Simulation summary

ITaTe$_4$ [No. 2] / r²SCAN+rVV10 / unit-cell volume 392.0 Å³ / number of formula units Z 2
Ir$_2$NiOsTa$_2$Zn$_2$ [No. 115] / SCAN+rVV10 / unit-cell volume (8 atoms) 112.5 Å³ / volume per atom 14.07 Å³
ScRbO2 [R-3m] / r2SCAN / unit-cell volume (hexagonal axes, Z = 3) 177.1 Å³
Al$_5$CsMg$_6$Te$_{14}$ [No. 1] / r2SCAN / unit-cell volume (26 atoms) 893.4 Å³
CoK$_3$Rh$_2$Se$_6$ [No. 12] / r2SCAN / unit-cell volume 535.9 Å³ / number of atoms in the cell 24
Mo$_3$Ta [No. 65] / r2SCAN / unit-cell volume (Z = 2) 129.6 Å³ / volume per atom 16.20 Å³
CoFe$_2$MnNi$_8$ [No. 25] / PET-OMat-S (machine-learned potential) / unit-cell volume (Z = 1) 133.1 Å³
Cr$_2$Ge$_6$Mo [No. 21] / LDA / unit-cell volume 244.7 Å³ / number of formula units Z 2
CdHg$_3$S$_5$Zn [No. 160] / Stillinger-Weber (force field) / unit-cell volume (hexagonal axes) 717.0 Å³ / number of atoms in the cell 30
CrN [P-6m2] / TPSS / unit-cell volume (2 atoms) 16.05 Å³
NiAs-type AuSn / PBEsol / unit-cell volume (Z = 2) 90.22 Å³
TaMo2S3Se3 [Cm] / r²SCAN+D3(BJ) / unit-cell volume 352.2 Å³ / number of formula units Z 2 / volume per atom 19.57 Å³
YbAu2Si2 [I4/mmm] / MACE-MPA-0 (machine-learned potential) / unit-cell volume (10 atoms) 190.9 Å³
CuInO$_4$Sn [No. 26] / PBE / unit-cell volume 183.8 Å³ / number of formula units Z 2 / volume per atom 13.13 Å³
F$_6$Rb$_2$Si [No. 225] / r2SCAN / unit-cell volume 589.6 Å³ / number of formula units Z 4 / volume per atom 16.38 Å³
AsBGaN [No. 187] / r²SCAN+rVV10 / unit-cell volume (Z = 1) 69.88 Å³ / volume per atom 17.47 Å³